DFT results

According to r2SCAN meta-GGA, hexagonal ScTiZn6 (space group P-6m2) has a distance to the convex hull of 39 meV/atom, a cohesion energy of 2.46 eV per atom, a total density of states (TDOS) at EF of 0.37 per eV per atom, a band-structure Sommerfeld coefficient γ_band of 7.04 mJ/(mol K²) and a calculated density of 6.63 g/cc. According to r2SCAN+rVV10, quasi-harmonic to first order, at constant pressure, with the electrons' part, if any, B3 MgTe has a r2SCAN isobaric heat capacity at 300 K of 47.0 J/(mol K). According to r2SCAN meta-GGA, tetragonal GaRu3Ti2 (space group P4/mmm) has a distance to the convex hull of 22 meV/atom, a cohesion energy of 5.92 eV per atom, a total density of states (TDOS) at EF of 0.41 per eV per atom, a band-structure Sommerfeld coefficient γ_band of 5.70 mJ/(mol K²) and a calculated density of 9.21 g/cc. At the r2SCAN meta-GGA level, trigonal CrMoW (space group P3m1) shows a distance to the convex hull of 143 meV/atom, a cohesion energy of 5.56 eV per atom, a total density of states (TDOS) at EF of 0.45 per eV per atom, a band-structure Sommerfeld coefficient γ_band of 3.18 mJ/(mol K²) and a calculated density of 12.76 g/cc. At the r2SCAN meta-GGA level, half-Heusler GePtTi (space group F-43m) shows a heat capacity at constant volume (50 K) of 16.5 J/(mol K), a heat capacity at constant volume (100 K) of 42.3 J/(mol K), a heat capacity at constant volume (200 K) of 63.3 J/(mol K), a heat capacity at constant volume (298 K) of 69.3 J/(mol K), a heat capacity at constant volume (600 K) of 73.5 J/(mol K) and a heat capacity at constant volume (1000 K) of 74.4 J/(mol K). At the r2SCAN, harmonic level, BaRh2In5 (space group Immm) shows an ω_upper/ω_lower of the lowest phonon gap (r2SCAN, 1 if none) of 1.23, a ZPVE (r²SCAN) of 20.5 meV/atom and a r2SCAN vibrational entropy at 298 K of 350.4 J/(mol K). In experiments on NbB (Cmcm), the Sommerfeld coefficient is 1.39 mJ/(mol K²) (traces of Nb3B2). At the PBEsol+DMFT level, CrB-type NbB (space group Cmcm) shows an electronic specific heat coefficient of 1.266 mJ/(mol K²). According to r2SCAN+rVV10, cubic Ag3HfS4 (space group P-43m) has a distance to the convex hull of 208 meV/atom, a cohesion energy of 4.10 eV per atom, a total density of states (TDOS) at EF of 0.70 per eV per atom, a band-structure Sommerfeld coefficient γ_band of 13.28 mJ/(mol K²), a calculated density of 4.74 g/cc and a formation energy E_f calculated with spin–orbit coupling (SOC) of -0.539 eV per atom. According to r2SCAN+rVV10, amorphous 61.3Al2O3-12.6P2O5-19.8SiO2-6.3B2O3 (mol%) (remark: a learned potential made the glass) has a phonon entropy at 300 K of 1.64 k_B per atom and a ZPE of 98.8 meV/atom. At the r2SCAN meta-GGA level, monoclinic Ca2K3O6Ru (space group C2/m) shows a heat capacity at constant volume (50 K) of 37 J/(mol K), a heat capacity at constant volume (100 K) of 110 J/(mol K), a heat capacity at constant volume (200 K) of 208 J/(mol K), a heat capacity at constant volume (298 K) of 250 J/(mol K), a heat capacity at constant volume (600 K) of 286 J/(mol K) and a heat capacity at constant volume (1000 K) of 294 J/(mol K). At the PBEsol+DMFT level, trigonal Al5Co (space group P-3m1) shows an electronic specific heat coefficient of 11.010 mJ/(mol K²). At the r2SCAN meta-GGA level, rhombohedral N3ScW (space group R3c) shows a heat capacity at constant volume (50 K) of 12.0 J/(mol K), a heat capacity at constant volume (100 K) of 35.0 J/(mol K), a heat capacity at constant volume (200 K) of 71.0 J/(mol K), a heat capacity at constant volume (298 K) of 91.0 J/(mol K), a heat capacity at constant volume (600 K) of 113.5 J/(mol K) and a heat capacity at constant volume (1000 K) of 120.5 J/(mol K).